First-principles data

Crystal  Symmetry  Method  Result
trigonal Tl$_3$InSb$_2$Te$_2$Se$_4$  No. 156  DFT-r2SCAN  unit-cell volume 360.2 Å³; number of atoms in the cell 12
orthorhombic KTaMoO$_6$  No. 35  DFT-r2SCAN  volume of the unit cell (Z = 4) 484.2 Å³
orthorhombic Ce$_4$PdO$_9$  No. 69  DFT-r2SCAN  volume of the conventional unit cell (112 atoms) 1488 Å³
trigonal TiPtSe$_2$Te$_2$  No. 164  rev-vdW-DF2  volume of the conventional unit cell 141.7 Å³; number of atoms in the cell 6
triclinic Mg(OH)$_2$·H$_2$O  No. 1  r2SCAN+D3  unit cell volume (Z = 1) 61.04 Å³
hexagonal NaAgTe  No. 194  SevenNet-l3i5 (machine-learned potential)  cell volume V 162.2 Å³; number of formula units Z 2
TlNbS3  Pnma  r2SCAN+rVV10  unit-cell volume (20 atoms) 457.8 Å³
monoclinic HgCdSnSe$_2$S$_2$  No. 5  PET-OMAD-S (machine-learned potential)  unit cell volume (Z = 2) 380.3 Å³